First-principles data

Ba3Ta2O8 [R-3m], (10-11) surface by G₀W₀@r²SCAN, with the vacuum from r²SCAN (remark: about 1.9 eV more on a face of like energy) => surface electron affinity by G0W0 -0.39 eV, surface ionisation energy by G0W0 at the most stable face 6.34 eV